formula  symmetry  functional  reflectivity at 450 nm [%]  reflectivity at 550 nm [%]  reflectivity at 633 nm [%]  reflectivity at 650 nm [%]
SrAuSb  P-6m2  r2SCAN+rVV10  46  45  43  42
LaZn12  I4/mmm  DFT-r2SCAN  74  73  70  69
Ba6PdPt2  P-31m  r2SCAN+rVV10  24  40  44  45
Sc2Co3Pt  P63/mmc  DFT-r2SCAN  56  56  60  60
Sr2AgBi2  C2/m  r2SCAN+rVV10  37  41  46  46
BaRhSn2  Cmcm  DFT-r2SCAN  41  38  37  37
Y2SbO2  I4/mmm  DFT-r2SCAN  14  37  64  65
VRh3  Pm-3m  DFT-r2SCAN  76  79  74  72